Simulation summary

Mg2ZrSiO6 [R3] | GGA-PBE | unit cell volume (hexagonal axes) 307.0 Å³ | number of atoms in the cell 30
NbRh [P63/mmc] | MACE-MPA-0 (machine-learned potential) | unit cell volume (Z = 2) 72.75 Å³ | volume per atom 18.19 Å³
Cu2Ni2VW3O16 [P2] | r²SCAN | unit cell volume (Z = 1) 247.4 Å³
ScInN2 [P4/mmm] | r²SCAN | unit cell volume 48.51 Å³ | number of formula units Z 1 | volume per atom 12.13 Å³
full-Heusler CrCo2Ge | r2SCAN-L | unit cell volume 186.1 Å³ | number of atoms in the cell 16
ordered Cs0.75Rb0.25Au [Im-3m] | r²SCAN | unit cell volume (16 atoms) 607.4 Å³ | volume per atom 37.96 Å³
CdH2 [Fm-3m] | PET-OMAD-S (machine-learned potential) | unit cell volume (12 atoms) 122.9 Å³
MgLa4Co [F-43m] | GGA-PBE | unit cell volume (Z = 16) 2870 Å³ | volume per atom 29.90 Å³
RuNi2Cu2Al5 [P4/mmm] | r²SCAN | unit cell volume 125.6 Å³ | number of formula units Z 1
CsPt6Te2 [Fmmm] | r2SCAN+rVV10 | unit cell volume 814.7 Å³ | number of formula units Z 4
Cs2NaHgF6 [Fm-3m] | r²SCAN | unit cell volume (Z = 4) 722.4 Å³
EuCoGe3 [I4mm] | r²SCAN | unit cell volume (Z = 2) 180.8 Å³
MnCr4O7 [Cc] | PBE+U | unit cell volume (48 atoms) 542.4 Å³
LaPt2Au3 [P6/mmm] | r²SCAN | unit cell volume 119.9 Å³ | number of formula units Z 1
Mg4In2N [I41/amd] | r²SCAN | unit cell volume 505.7 Å³ | number of atoms in the cell 28
TlSbSe2 [R-3m] | rev-vdW-DF2 | unit cell volume (hexagonal axes) 350.2 Å³ | number of atoms in the cell 12